We ran r2SCAN shifted to the HSE06 gap on trigonal MgLaNaH6 (space group P3) and found that its refractive index at long wavelengths is 2.09, its electronic permittivity is 4.36, its refractive index at 589 nm is 2.18, its birefringence at long wavelengths is 0.032, its birefringence at 589 nm is 0.034 and its Abbe number is 17.
When Cs2KLaF6 (space group P21/c) is calculated with r2SCAN shifted to the HSE06 gap, the refractive index at long wavelengths is 1.47, the electronic permittivity is 2.17, the refractive index at 589 nm is 1.48, the birefringence at long wavelengths is 0.002, the birefringence at 589 nm is 0.002 and the Abbe number is 82.
We ran r2SCAN+rVV10 shifted to the HSE06 gap on Tl5USe5 (space group C2/m) and found that its refractive index at long wavelengths is 3.08, its electronic permittivity is 9.49, its refractive index at 589 nm is 3.55, its birefringence at long wavelengths is 0.197, its birefringence at 589 nm is 0.533 and its onset of direct absorption at 1 per μm is 1.63 eV.
When YbH2 (space group Pnma) is calculated with r2SCAN shifted to the HSE06 gap + SOC, the refractive index at long wavelengths is 3.23, the electronic permittivity is 10.4, the refractive index at 589 nm is 4.48, the birefringence at long wavelengths is 0.115, the birefringence at 589 nm is 0.369 and the onset of direct absorption at 1 per μm is 1.69 eV.
When AgCd2ZnF8 (space group P-1) is calculated with r2SCAN shifted to the HSE06 gap, the refractive index at long wavelengths is 1.62, the electronic permittivity is 2.63, the refractive index at 589 nm is 1.67, the birefringence at long wavelengths is 0.137, the birefringence at 589 nm is 0.199 and the Abbe number is 11.
When orthorhombic Sr3B2N4 (space group P2_12_12_1) is calculated with r2SCAN shifted to the HSE06 gap, the refractive index at long wavelengths is 1.99, the electronic permittivity is 3.95, the refractive index at 589 nm is 2.05, the birefringence at long wavelengths is 0.204, the birefringence at 589 nm is 0.231 and the Abbe number is 23.
When monoclinic CsRuS2O8 (space group C2/m) is calculated with r2SCAN shifted to the HSE06 gap, the refractive index at long wavelengths is 1.74, the electronic permittivity is 3.02, the refractive index at 589 nm is 1.78, the birefringence at long wavelengths is 0.116, the birefringence at 589 nm is 0.164 and the onset of direct absorption at 1 per μm is 2.81 eV.
When cubic Tl3NaF6 (space group Fm-3m) is calculated with r2SCAN shifted to the HSE06 gap, the refractive index at long wavelengths is 1.75, the electronic permittivity is 3.05, the refractive index at 589 nm is 1.78, the Abbe number is 31, the onset of direct absorption at 1 per μm is 4.87 eV and the calculated onset above band gap is 0.00 eV.
We ran r2SCAN shifted to the HSE06 gap on rhombohedral Bi3O7As (space group R3m) and found that its refractive index at long wavelengths is 2.19, its electronic permittivity is 4.79, its refractive index at 589 nm is 2.27, its birefringence at long wavelengths is 0.075, its birefringence at 589 nm is 0.090 and its Abbe number is 19.
We ran r2SCAN+rVV10 shifted to the HSE06 gap on defect chalcopyrite Ga2CdSe4 and found that its refractive index at long wavelengths is 2.57, its electronic permittivity is 6.59, its refractive index at 589 nm is 2.78, its birefringence at long wavelengths is 0.012, its birefringence at 589 nm is 0.015 and its onset of direct absorption at 1 per μm is 2.48 eV. Measurements on Ga2CdSe4 (I-4) find an electronic permittivity of 6.2 (along c).
When Na2Ca3PaSe6 (space group C2/m) is calculated with r2SCAN+rVV10 shifted to the HSE06 gap, the refractive index at long wavelengths is 2.21, the electronic permittivity is 4.89, the refractive index at 589 nm is 2.31, the birefringence at long wavelengths is 0.037, the birefringence at 589 nm is 0.049 and the onset of direct absorption at 1 per μm is 2.39 eV.
When triclinic Cu3P4O14 (space group P-1) is calculated with r2SCAN shifted to the HSE06 gap, the refractive index at long wavelengths is 2.21, the electronic permittivity is 4.89, the birefringence at long wavelengths is 0.304, the birefringence at 589 nm is 2.208, the onset of direct absorption at 1 per μm is 1.87 eV and the calculated onset above band gap is 0.04 eV.